{"formula": "LaMg3Ag2", "sg": "P6/mmm", "xc": "r2SCAN", "first-neighbor distance r(Mg–Ag) [angstrom]": 2.86, "first-neighbor distance r(La–Ag) [angstrom]": 3.42}